DFT results

Calculations on rock-salt HfC [Fm-3m] with DFT-LDA yield a unit-cell volume (8 atoms) of 95.98 Å³.

Calculations on N2 Ti1 Zr1 [Pmmn] with DFT (PBE) yield a unit-cell volume of 87.49 Å³, a number of atoms in the cell of 8 and a volume per atom of 10.94 Å³.

Calculations on HoVO3 [Pnma] with r²SCAN+U yield a unit-cell volume (20 atoms) of 221.6 Å³.

Calculations on cubic double perovskite ScPb2TaO6 with HSE06 hybrid DFT yield a unit-cell volume (40 atoms) of 535.9 Å³.

Calculations on Al2 Cu2 S2 Se1 Te1 [P1] with r2SCAN meta-GGA yield a unit-cell volume of 169.4 Å³, a number of formula units Z of 1 and a volume per atom of 21.18 Å³.

With r2SCAN meta-GGA, we obtain for Au1 Ca2 Pd1 [Fm-3m] a unit-cell volume of 361.1 Å³ and a number of formula units Z of 4.

With GAM, we obtain for Mo1 Nb2 Ta1 W4 [R-3m] a unit-cell volume (hexagonal axes, Z = 3) of 398.6 Å³.

Calculations on C4 Ta5 Ti3 [Cm] with HSE06 hybrid DFT yield a unit-cell volume of 322.4 Å³ and a number of formula units Z of 2.

Calculations on CaInGe [C2/m] with DFT (PBEsol) yield a unit-cell volume of 285.1 Å³, a number of formula units Z of 4 and a volume per atom of 23.76 Å³.

Calculations on TiS2 [Pa-3] with DFT-LDA yield a unit-cell volume of 203.5 Å³, a number of formula units Z of 4 and a volume per atom of 16.96 Å³.

Calculations on Lu1 Ni5 [P6/mmm] with DFT (PBE) yield a unit-cell volume of 80.24 Å³, a number of formula units Z of 1 and a volume per atom of 13.37 Å³.

Calculations on Ga1 Li1 Se2 [R32] with DFT (PBE) yield a unit-cell volume (hexagonal axes) of 1084 Å³ and a number of atoms in the cell of 36.

Calculations on Bi1 Mg3 Rh1 [Pmma] with r2SCAN meta-GGA yield a unit-cell volume (Z = 2) of 216.7 Å³.

With optB88-vdW, we obtain for Cs2 H4 Pd1 [P4_2/mnm] a unit-cell volume of 329.2 Å³ and a number of formula units Z of 2.

Calculations on W1 Zr2 [Cmmm] with DFT (PBEsol) yield a unit-cell volume of 232.0 Å³ and a number of formula units Z of 4.

Calculations on Ba1 Si2 Zr4 [Cmcm] with r2SCAN meta-GGA yield a unit-cell volume (Z = 20) of 3560 Å³.

Calculations on Tb3Al [Pm-3m] with r2SCAN meta-GGA yield a unit-cell volume (4 atoms) of 107.6 Å³.

With r²SCAN+rVV10, we obtain for Te3 Y4 Zn1 [Cmmm] a unit-cell volume of 451.0 Å³, a number of formula units Z of 2 and a volume per atom of 28.19 Å³.

With PET-OMat-S (machine-learned potential), we obtain for CsCl-type LiPb a unit-cell volume (2 atoms) of 45.37 Å³ and a volume per atom of 22.69 Å³.

Calculations on GaAl5B2N8 [P3m1] with PET-OMat-S (machine-learned potential) yield a unit-cell volume (16 atoms) of 154.4 Å³.

With PET-OMAD-S (machine-learned potential), we obtain for half-Heusler TiPtGe [F-43m] a unit-cell volume of 207.2 Å³, a number of atoms in the cell of 12 and a volume per atom of 17.27 Å³.

With MACE-MPA-0 (machine-learned potential), we obtain for CuTa2O6 [P42/mnm] a unit-cell volume (18 atoms) of 211.4 Å³.

With r2SCAN meta-GGA, we obtain for Pt2SnO6 [P-31m] a unit-cell volume of 100.7 Å³ and a number of atoms in the cell of 9.

Calculations on C4 Si3 Ta1 [Amm2] with SevenNet-0 (machine-learned potential) yield a unit-cell volume of 181.7 Å³ and a number of atoms in the cell of 16.

With HSE06 hybrid DFT, we obtain for F1 Li1 O4 S1 Zn1 [C2/c] a unit-cell volume (Z = 4) of 371.2 Å³.

With PET-MAD-S 1.6 (machine-learned potential), we obtain for PbGe5 [I-4m2] a unit-cell volume (12 atoms) of 311.9 Å³.

With mBEEF, we obtain for Au4 B1 P1 [P4/mmm] a unit-cell volume (6 atoms) of 96.85 Å³.

With r2SCAN meta-GGA, we obtain for Be1 Cu1 Si1 [P4/nmm] a unit-cell volume of 69.30 Å³ and a number of atoms in the cell of 6.

With SCAN, we obtain for wurtzite MgO [P6_3mc] a unit-cell volume of 46.55 Å³ and a number of atoms in the cell of 4.

Calculations on Al1 In2 N1 Sb2 [I-4m2] with r2SCAN meta-GGA yield a unit-cell volume (Z = 2) of 307.5 Å³.

With r²SCAN+rVV10, we obtain for O6 Sr1 V2 [C2/m] a unit-cell volume (18 atoms) of 213.1 Å³ and a volume per atom of 11.84 Å³.

Calculations on Au1 Ge1 Y1 Zn2 [I4mm] with DFT (PBEsol) yield a unit-cell volume of 182.8 Å³, a number of atoms in the cell of 10 and a volume per atom of 18.28 Å³.